Simulation summary

A vanadium substitutional on copper in HgCu₂SiSe₂S₂ (Fmm2, orthorhombic) was studied in r2SCAN with HSE06 band edges (remark: further charges may be stable), where its ZPL of the conduction-band-to-defect transition (initial charge state +2) equals 0.71 eV, its Franck–Condon shift for electron capture at charge +2 equals 0.24 eV, its mean phonon energy of the q → q − 1 electron-capture transition with q = +2 equals 30 meV, its classical activation energy for non-radiative electron capture by a centre of charge +2 equals 0.23 eV, its vertical emission energy for radiative electron capture by the +2 state equals 0.47 eV and its PL FWHM (300 K, electron capture, initial charge +2) equals 0.28 eV. An indium interstitial (Inᵢ) in In₂BaO₄ (P2₁/m, monoclinic) was studied in r2SCAN with HSE06 band edges (remark: further charges may be stable), where its 0–0 transition energy for hole capture starting from charge state +1 equals 1.95 eV, its lattice relaxation energy for hole capture by the +1 charge state equals 0.90 eV, its mean phonon energy Eph for capture of a hole by the +1 charge state equals 45 meV, its Huang–Rhys factor (lower bound) for hole capture in the +1 charge state equals 19.8, its classical NMP hole-capture barrier (initial charge state +1) equals 0.31 eV and its PL peak position for radiative hole capture by the +1 charge state equals 1.05 eV.